CdGaON [Pca21], S on N's site; r2SCAN with HSE06 band edges (remark: further charges may be stable); trap level E_t − E_v (+1/0): 1.63 eV; trap depth E_c − E_t (+1/0): 0.02 eV